{"formula": "ScPt2Si3", "sg": "C2/m, #12", "xc": "r²SCAN", "mean Bader basin volume V_Bader of Sc [Å3]": 10.5, "mean Bader basin volume V_Bader of Pt [Å3]": 23.3, "mean Bader basin volume V_Bader of Si [Å3]": 12.8}
{"formula": "C17H11LaO11", "sg": "P-1, #2", "xc": "r2SCAN+rVV10", "mean Bader basin volume V_Bader of La [Å3]": 18.0, "mean Bader basin volume V_Bader of H [Å3]": 4.7, "mean Bader basin volume V_Bader of C [Å3]": 8.6, "mean Bader basin volume V_Bader of O [Å3]": 16.0}